DFT results

Formula  Space group  Functional  Result
CuGaAl2PN5  P1  DFT (r2SCAN)  unit cell volume 102.8 Å³; number of atoms in the cell 10
KBiHf2O6  P4/mmm  DFT (PBE)  unit cell volume (Z = 1) 141.8 Å³; volume per atom 14.18 Å³
Sr5Si3  I4/mcm  DFT (r2SCAN)  conventional cell volume (Z = 4) 1035 Å³
BaNCSCl  P21/m  MACE-MPA-0 (machine-learned potential)  unit-cell volume 249.0 Å³; number of formula units Z 2; volume per atom 24.90 Å³